In5Ga2P3As4 (space group R3m) by Hartree-Fock → cell volume V (hexagonal axes, 42 atoms) 1120 Å³
Sr8Co8O23 (space group I4/mmm) by r2SCAN meta-GGA → cell volume V 893.1 Å³, number of atoms in the cell 78